DFT results

## Ga$_{3}$Pt$_{8}$Ge in Pm, monoclinic
r2SCAN results
mean Bader charge (Pt): -0.46 e
mean Bader charge (Ga): 0.94 e
mean Bader charge (Ge): 0.83 e

## Pu$_{2}$CeK$_{3}$Se$_{6}$ in C2/m, monoclinic
r2SCAN+rVV10 results
mean Bader charge (K): 0.80 e
mean Bader charge (Ce): 1.81 e
mean Bader charge (Pu): 1.75 e
mean Bader charge (Se): -1.28 e

## BiPd$_{9}$Zr$_{2}$ in P4/mmm, tetragonal
r2SCAN results
mean Bader charge (Zr): 1.82 e
mean Bader charge (Pd): -0.47 e
mean Bader charge (Bi): 0.55 e

## La$_{5}$BaSb$_{6}$ in C2/m, monoclinic
r2SCAN+rVV10 results
mean Bader charge (Ba): 1.27 e
mean Bader charge (La): 1.60 e
mean Bader charge (Sb): -1.54 e